Computed values

## V2Rh5Ge (space group Cmmm, #65)
r2SCAN results
remark: the magnetic order is undecided
largest site-resolved magnetic moment: 1.17 μ_B
net magnetization: 0.00 T
magnitude of the spin polarization at the Fermi level: 0.00 %
energy of the lowest non-ferromagnetic order relative to the ferromagnetic state: -4 meV per magnetic atom

## CePd2Zn3 (space group P6/mmm, #191)
r2SCAN results
remark: the magnetic order is undecided
largest site-resolved magnetic moment: 1.03 μ_B
net magnetization: 0.16 T
magnitude of the spin polarization at the Fermi level: 22 %
energy of the lowest non-ferromagnetic order relative to the ferromagnetic state: 3 meV per magnetic atom

## Mn5AlB4 (space group Pmmm)
r2SCAN results
largest site-resolved magnetic moment: 3.13 μ_B
net magnetization: 0.00 T
magnitude of the spin polarization at the Fermi level: 0.00 %
energy of the lowest non-ferromagnetic order relative to the ferromagnetic state: -87 meV per magnetic atom

## Ru2WO6 (space group P321, #150)
r2SCAN results
largest site-resolved magnetic moment: 0.68 μ_B
net magnetization: 0.25 T
magnitude of the spin polarization at the Fermi level: 100 %
energy of the lowest non-ferromagnetic order relative to the ferromagnetic state: 24.3 meV per magnetic atom

## Ni2Co2SeS7 (space group P1, #1)
r2SCAN results
largest site-resolved magnetic moment: 1.28 μ_B
net magnetization: 0.13 T
magnitude of the spin polarization at the Fermi level: 100 %
energy of the lowest non-ferromagnetic order relative to the ferromagnetic state: -27 meV per magnetic atom

## Cu2Sc2O5 (space group Pna21, #33)
HSE06 results
remark: the magnetic order is undecided
largest site-resolved magnetic moment: 0.72 μ_B
net magnetization: 0.00 T
energy of the lowest non-ferromagnetic order relative to the ferromagnetic state: 0.0 meV per magnetic atom

## La3NiO4 (space group P3m1, #156)
r2SCAN results
remark: the magnetic order is undecided
largest site-resolved magnetic moment: 0.42 μ_B
net magnetization: 0.01 T
magnitude of the spin polarization at the Fermi level: 19 %
energy of the lowest non-ferromagnetic order relative to the ferromagnetic state: 0.0 meV per magnetic atom

## TaVGe2 (space group Cmcm)
r2SCAN results
largest site-resolved magnetic moment: 1.46 μ_B
net magnetization: 0.00 T
magnitude of the spin polarization at the Fermi level: 0.00 %
energy of the lowest non-ferromagnetic order relative to the ferromagnetic state: -42 meV per magnetic atom

## MnFe3C (space group Pm-3m, #221)
r2SCAN results
largest site-resolved magnetic moment: 3.79 μ_B
net magnetization: 2.35 T
magnitude of the spin polarization at the Fermi level: 75 %
energy of the lowest non-ferromagnetic order relative to the ferromagnetic state: 25 meV per magnetic atom

## Cu3HgMnAsO6 (space group C2, #5)
r2SCAN+U results
largest site-resolved magnetic moment: 4.27 μ_B
net magnetization: 0.00 T
energy of the lowest non-ferromagnetic order relative to the ferromagnetic state: -1 meV per magnetic atom

## TaCo2B2 (space group C2/m, #12)
r2SCAN results
largest site-resolved magnetic moment: 1.15 μ_B
net magnetization: 0.00 T
magnitude of the spin polarization at the Fermi level: 0.00 %
energy of the lowest non-ferromagnetic order relative to the ferromagnetic state: -23 meV per magnetic atom

## NdCrBeB3 (space group Cmmm)
r2SCAN results
remark: 4f moments left out
largest site-resolved magnetic moment: 2.26 μ_B
net magnetization: 0.00 T
magnitude of the spin polarization at the Fermi level: 0.00 %
energy of the lowest non-ferromagnetic order relative to the ferromagnetic state: -254 meV per magnetic atom